Calculated properties

Li₇Mg (Fm-3m, No. 225) | r²SCAN | wavelength (dip in reflectance): 400 nm | reflectance (dip in reflectance): 58 %
Ti₄RhIr₂ (R-3m, No. 166) | r²SCAN | wavelength (dip in reflectance): 520 nm | reflectance (dip in reflectance): 47 %
La3Rh2Pd2Ge4 (Immm) | r²SCAN | wavelength (dip in reflectance): 560 nm | reflectance (dip in reflectance): 40 %
Ru₂IrGa₃ (P4/mmm, No. 123) | r²SCAN | wavelength (dip in reflectance): 660 nm | reflectance (dip in reflectance): 35 %